At the r2SCAN+SOC level, TiIr₇ in Fm3̄m shows a unit cell volume (32 atoms) of 455.5 Å³ and a volume per atom of 14.23 Å³.
At the DFT-PBEsol level, CoAuCuIn in P4₂/mmc (remark: not the ground state; doubtful) shows a unit cell volume (Z = 2) of 115.8 Å³.
According to MS-B86bl, MgZnCd₂O₄ in Pmmm has a cell volume V of 96.09 Å³ and a number of formula units Z of 1.
At the MACE-MPA-0 (machine-learned potential) level, Ir2CuZn5 in I4/mmm shows a conventional cell volume (16 atoms) of 220.2 Å³.
According to PET-OMat-S (machine-learned potential), aluminum tantalate in Pnc2 has a conventional cell volume of 124.7 Å³ and a number of atoms in the cell of 12.
According to DFT-PBEsol, BaNiO₂ in Cmcm has a unit cell volume of 244.2 Å³, a number of atoms in the cell of 16 and a volume per atom of 15.26 Å³.
At the DFT-r2SCAN level, MgV5O12 in C2 shows a volume of the conventional unit cell (Z = 2) of 479.2 Å³.
At the PET-OMat-S (machine-learned potential) level, In₄GaAs₂Bi₃ in R3m shows a unit cell volume (hexagonal axes, 30 atoms) of 1038 Å³ and a volume per atom of 34.60 Å³.
According to DFT-r2SCAN, Ag3Au3O4 in R-3m has a unit cell volume (hexagonal axes) of 496.6 Å³, a number of formula units Z of 3 and a volume per atom of 16.55 Å³.
At the DFT-r2SCAN level, beryllium sulfate in Cc shows a unit cell volume of 286.6 Å³, a number of formula units Z of 4 and a volume per atom of 11.94 Å³.
According to HSE12+SOC, CuSnAsTe in R3m has a unit-cell volume (hexagonal axes) of 325.6 Å³ and a number of formula units Z of 3.
According to DFT-r2SCAN, Ru₂Al₃ in I4/mmm has a unit cell volume of 135.7 Å³ and a number of formula units Z of 2.
At the DFT (LDA) level, 1T-tin diselenide in P3̄m1 shows a unit cell volume (Z = 1) of 74.09 Å³.
At the DFT-r2SCAN level, ScHf3Zr2 in P-62m shows a cell volume V of 137.6 Å³ and a number of atoms in the cell of 6.
At the DFT-PBEsol level, Mo₃Si₂ in P4/mbm shows a unit cell volume of 140.7 Å³, a number of formula units Z of 2 and a volume per atom of 14.07 Å³.
At the WC level, Cd₂Sn₃O₈ in C2/m shows a cell volume V (Z = 2) of 361.6 Å³.
At the DFT-PBEsol level, TaWNb2Si4As4 in I4mm shows a unit cell volume (24 atoms) of 375.3 Å³.
At the DFT-r2SCAN level, Y₃Fe₄Ge₂Si₄ in Cmmm shows a unit cell volume of 435.0 Å³ and a number of atoms in the cell of 26.
At the DFT-r2SCAN level, Sr₂Mn₃O₈ in R3̄m shows a volume of the conventional unit cell (hexagonal axes, 39 atoms) of 490.6 Å³.
At the DFT (LDA) level, Y₄As₂Se₃ in P6̄m2 shows a cell volume V (9 atoms) of 234.3 Å³.
According to BLYP, α-chromia has a cell volume (hexagonal axes, 30 atoms) of 301.5 Å³.
At the OFR2 level, NbPt₃ in P2₁/m shows a unit cell volume of 247.5 Å³ and a number of atoms in the cell of 16.
At the DFT-r2SCAN level, Cs₂UI₄Br₂ in I4/mmm shows a unit cell volume (Z = 2) of 821.5 Å³.
At the PET-MAD-S 1.6 (machine-learned potential) level, In₂GaAlAs₄ in P4̄m2 shows a cell volume V of 204.3 Å³ and a number of formula units Z of 1.